Simulation summary

* tetragonal Mg2Rh5B3 (magnesium rhodium boride) (P4/mbm): r2SCAN Young's modulus 149 GPa, Poisson ratio 0.39, density 8.49 g/cm³, hydrostatic bulk modulus 227 GPa, bulk over shear modulus 4.23
* amorphous boron-carbon-nitrogen (60 at.% B, 10 at.% C and 30 at.% N, density 2.279 g/cm³): r²SCAN+rVV10 (remark: a learned potential made the glass) Young's modulus 235.043 GPa, mean coordination 3.553, mean bond length 1.569 Å, formation energy -0.415 eV/atom, pressure -1.616 GPa
* amorphous silicon-nitrogen (58 at.% Si and 42 at.% N, density 2.911 g/cm³): r²SCAN+rVV10 (remark: a learned potential made the glass) Young's modulus 212.082 GPa, mean coordination 3.617, mean bond length 1.928 Å, formation energy -0.639 eV/atom, pressure 1.401 GPa
* amorphous BNH (atomic ratio B:N:H = 70:12:18, density 1.861 g/cm³): r²SCAN+rVV10 (remark: a learned potential made the glass) Young's modulus 168.115 GPa, mean coordination 5.030, mean bond length 1.729 Å, formation energy -0.085 eV/atom, pressure -2.048 GPa
* amorphous silicon-nitrogen (87 at.% Si and 13 at.% N, density 2.263 g/cm³): r²SCAN+rVV10 (remark: a learned potential made the glass) Young's modulus 118.004 GPa, mean bond length 2.259 Å, formation energy 0.032 eV/atom, pressure -3.084 GPa
* amorphous silicon-nitrogen (45 at.% Si and 55 at.% N, density 2.443 g/cm³): r²SCAN+rVV10 (remark: a learned potential made the glass) Young's modulus 175.610 GPa, mean bond length 1.787 Å, formation energy -0.912 eV/atom, pressure -7.234 GPa
* amorphous SiNH (atomic ratio Si:N:H = 69:11:20, density 2.355 g/cm³): r²SCAN+rVV10 (remark: a learned potential made the glass) Young's modulus 113.796 GPa, mean coordination 3.864, mean bond length 2.205 Å, formation energy 0.010 eV/atom, pressure 3.523 GPa
* amorphous C3H2 (density 2.618 g/cm³): r²SCAN+rVV10 (remark: a learned potential made the glass) Young's modulus 470.579 GPa, mean coordination 3.813, mean bond length 1.499 Å, formation energy 0.299 eV/atom, pressure 35.667 GPa
* amorphous CH (atomic ratio C:H = 53:47, density 1.506 g/cm³): r²SCAN+rVV10 (remark: a learned potential made the glass) Young's modulus 51.369 GPa, mean coordination 3.342, mean bond length 1.459 Å, formation energy 0.070 eV/atom, pressure 2.142 GPa
* amorphous Si71C29 at 2.454 g/cm³: r²SCAN+rVV10 (remark: a learned potential made the glass) Young's modulus 159 GPa, mean bond length 2.127 Å, formation energy 0.271 eV/atom, pressure -6.0 GPa
* amorphous silicon-carbon (73 at.% Si and 27 at.% C, density 2.199 g/cm³): r²SCAN+rVV10 (remark: a learned potential made the glass) Young's modulus 119.434 GPa, mean bond length 2.142 Å, formation energy 0.333 eV/atom, pressure -5.610 GPa